Computed values

formula; symmetry; theory; result
Pb6Te5I2; C2/m; DFT-PBEsol; "conventional cell volume 934.7 Å³; number of formula units Z 2"
Sr2VTeO6; R-3m; PBE+U; "unit-cell volume (hexagonal axes) 844.2 Å³; number of formula units Z 6"